DFT results

| formula | symmetry | case | theory | result | observed |
|---|---|---|---|---|---|
| tetragonal CTe2 | No. 136 | P = 4 GPa | r2SCAN+D3(BJ) | a 6.357 angstrom; unit-cell parameter c 4.155 angstrom; calculated density 5.285 g/cm3; nearest-neighbor distance averaged over all atoms 1.902 angstrom; shortest C nearest-neighbour distance 1.902 angstrom; longest C–neighbour distance in the first coordination sphere 1.902 angstrom | - |
| cubic Ir8Ru8Sc6Si7 | No. 225 | - | DFT-r2SCAN | calculated density 10.63 g/cm3; cohesive energy per atom 6.42 eV/atom; density of states at the Fermi level 0.447 per eV per atom | - |
| orthorhombic ZnAu6Ca5 | No. 71 | - | DFT-r2SCAN | minimum Au–Zn interatomic distance 2.76 angstrom; minimum Ca–Au interatomic distance 2.98 angstrom | - |
| cubic PtFe3 | No. 223 | - | DFT-r2SCAN | largest atom-resolved magnetic moment 3.05 μ_B; μ_0M_s 2.06 T; magnitude of the spin polarization at the Fermi level 50 %; ferromagnetic stabilization energy relative to the lowest competing magnetic order 243 meV per magnetic atom | PtFe3 (Cu3Au (L1_2) type, ordered, Pm-3m): saturation moment per atom = 2.2 μB (extrapolated to 0 K, magnetization); PtFe3 (Cu3Au type, Pm-3m): ordered moment = 2.7 μB (for Fe, 4.2 K, atomically ordered) |
| Y2Ag2Sn3 | Cmcm | - | DFT-r2SCAN | computed band gap 0.0 eV | - |
| half-Heusler BiRhTi | - | calculated at 600 K | DFT-r2SCAN | wavenumber below which vibrational modes carry 50% of the heat current 56 cm-1; wavenumber below which vibrational modes carry 90% of the heat current 94 cm-1 | - |
| triclinic C17H10Br2O4S | No. 2 | - | r2SCAN+rVV10 | mean Bader charge on carbon atoms 0.09 e; mean Bader charge on hydrogen atoms 0.11 e; mean Bader charge on oxygen atoms -1.29 e; mean Bader charge on sulfur atoms 2.65 e; mean Bader charge on bromine atoms -0.06 e | - |
| Sr2CaPbTe4 | P2/m | +1.5% uniaxial strain along [001], other dimensions held | RS-DDH | computed band gap 2.9 eV | - |